First-principles data

interface of AlxGa1−xAs (x = 0.5) with AlAs1−xPx (x = 0.3125), pseudomorphic on Al0.1875Ga0.8125As(001) by HSE06 with spin–orbit coupling => ΔE_c (second layer relative to the first layer) -0.426 eV, ΔE_v (first layer relative to the second layer) 0.395 eV, calculated band gap E_g of the first layer 1.955 eV, calculated band gap E_g of the second layer 1.925 eV
MgB50C2 (space group P-4) by DFT (r2SCAN) => volumetric mass density 2.52 g/cc, cohesive energy 6.21 eV atom⁻¹
HgBaP2O7 (space group No. 2) by DFT (r2SCAN) => zz component of the Ba electric-field-gradient tensor in its principal axis system 8.11 ×10²¹ V/m², EFG asymmetry (Ba) 0.46, magnitude of C_Q(Ba) 46.3 MHz, frequency of the uppermost Ba NQR line 23.9 MHz
In6MgCa2 (space group No. 164) by DFT (r2SCAN) => elastic stiffness constant C11 63.8 GPa, elastic stiffness constant C12 31.5 GPa, elastic stiffness constant C13 34.0 GPa, elastic stiffness constant C33 66.7 GPa, elastic stiffness constant C44 12.9 GPa, elastic stiffness constant C14 -2.9 GPa
Ag2FeGeSe4 (space group Pmn21), (010) surface, ending in Ag2Se2 over FeGeSe by DFT (r2SCAN) => half the trace of the surface stress tensor (tensile positive) 0.3 N/m
AlTaO4 (space group F-43m), on the lattice of GaTaO4 by DFT (r2SCAN) => frequency of the lowest Γ-point optical mode (negative values denote imaginary frequencies) 139.2 1/cm, average ε_∞ 2.138, zero-frequency electronic refractive index (directional average) 1.462, signed birefringence (n_ε − n_ω) 0.000
lanthanum oxysulfate (space group No. 15), magnesium substitutional on lanthanum (MgLa) by hybrid DFT (HSE06) => (2+/+) charge transition level above the VBM 1.01 eV, (2+/+) charge transition level below the CBM 5.78 eV, (+/-) charge transition level above the VBM 1.43 eV, (+/-) charge transition level below the CBM 5.37 eV
Zn4AgRh (space group No. 12) by DFT (r2SCAN) => Fermi-level density of states 0.29 per eV per atom
AlSc (space group No. 55) by DFT (r2SCAN) => Fermi-level density of states 0.53 per eV per atom
magnesium hydroxyfluoride (space group No. 19) by DFT (r2SCAN) => shortest O–H distance 0.97 Å, shortest H–F distance 1.82 Å, shortest Mg–O distance 2.04 Å
bismuthinite (Bi2S3) (space group Pnma), at 300 K by r2SCAN+rVV10 => cubic anharmonicity of the forces at classical thermal amplitudes as a percentage of the harmonic term 18, % of heat-carrying phonon scattering from 4ph processes 9, coherence contribution to lattice thermal conductivity in percent 17
GaZn2O2N (space group No. 36) by DFT (r2SCAN) (remark: signs depend on the cell's orientation) => electrooptic constant r13 1.18 pm/V, electrooptic constant r33 -1.16 pm/V, electrooptic constant r23 1.08 pm/V, electrooptic constant r51 0.78 pm/V, electrooptic constant r42 0.76 pm/V